Formula	Symmetry	Functional	Remark	Result
thallium tetracyanoborate	I4₁/a	r2SCAN+rVV10	-	magnetic moment per formula unit 0.00 μB
Mn₂Ge	P6₃/mmc	HSE06	other calculations of this phase find no net moment	total magnetic moment 8.32 μB/formula unit
Na₄C₄As	R3̄m	r2SCAN	the magnetic order is undecided	magnetic moment 0.44 μB per formula unit
lithium phosphide	P6₃/mmc	r2SCAN+rVV10	-	magnetic moment 0.00 μB/formula unit
Ti5Fe4Rh	P4/mmm	PBEsol	-	net magnetic moment per formula unit 0.34 μB
Ga₂Cd₂S₅	R3m	r2SCAN+rVV10	-	total magnetic moment 0.00 μB per formula unit
TcVAc₂O₆	R3̄	r2SCAN	-	total magnetic moment 0.00 μB/formula unit
YbPdBi	F-43m	r2SCAN+rVV10	-	total spin moment 0.00 μB per formula unit
1T-titanium ditelluride	-	r2SCAN+rVV10	-	net moment 0.00 μB per formula unit
VSCl	C2/m	r2SCAN+D3(BJ)	-	magnetic moment per formula unit 2.00 μB
RuVHf₂	P4/mmm	PBEsol	not the ground state	total spin moment per formula unit 0.54 μB
Co4PdNi	Amm2	AM05	-	total magnetic moment 7.62 μB per formula unit
InLi₃K₂Te₄	P3̄m1	HSEsol	-	net moment 0.00 μB/formula unit
VHfTe₄	P2/m	PBE+D3(BJ)	-	magnetic moment 1.36 μB/formula unit
NbHf₇O₁₆	P1	r2SCAN0	the magnetic order is undecided	net magnetic moment 1.00 μB per formula unit
Co₂₀Ti₃B₆	Fm3̄m	PBEsol	-	net magnetic moment 14.81 μB/formula unit